Computed values

| Formula | Space group | Method | Result |
|---|---|---|---|
| Nb2Au | P-1 | r2SCAN | volume of the unit cell 107.0 Å³; number of atoms in the cell 6 |
| Pd8AgGa2 | C2/m | r2SCAN | unit cell volume (Z = 2) 329.6 Å³ |
| Co3GaIn3 | R-3m | r2SCAN | cell volume (hexagonal axes) 333.2 Å³; number of atoms in the cell 21 |
| LaPdCuSn2 | P21/m | r2SCAN | conventional cell volume (10 atoms) 221.3 Å³ |
| Li3CuV4O12 | C2 | r2SCAN | volume of the conventional unit cell 514.8 Å³; number of formula units Z 2; volume per atom 12.87 Å³ |
| YMnCo | Imma | r2SCAN | unit-cell volume (Z = 4) 205.0 Å³ |
| UPd2P2 | P-3m1 | r2SCAN | conventional cell volume (5 atoms) 89.15 Å³ |
| LaHfRh2 | Cmcm | r2SCAN | unit cell volume 329.3 Å³; number of atoms in the cell 16 |